Computed values

compound & symmetry & theory & result \\
\hline
MnPd$_2$Cu & Fm$\bar{3}$m & r2SCAN & absorptive part of the interband relative permittivity at 3 eV 13; absorptive part of the interband relative permittivity at 5 eV 6.3 \\
Y$_8$GeP$_3$S$_4$ & R$\bar{3}$m & r2SCAN & absorptive part of the interband relative permittivity at 0.5 eV 3.0; absorptive part of the interband relative permittivity at 0.75 eV 1.1; absorptive part of the interband relative permittivity at 1 eV 0.73; absorptive part of the interband relative permittivity at 1.25 eV 0.84; absorptive part of the interband relative permittivity at 1.5 eV 2.4; absorptive part of the interband relative permittivity at 2 eV 4.4 \\
CaCu5Si2 & Immm & r2SCAN & absorptive part of the interband relative permittivity at 3 eV 6.7; absorptive part of the interband relative permittivity at 5 eV 7.0 \\
telluronevskite (Bi$_3$TeSe$_2$) & P$\bar{3}$m1 & r2SCAN+rVV10 & absorptive part of the interband relative permittivity at 3 eV 26; absorptive part of the interband relative permittivity at 5 eV 3.3 \\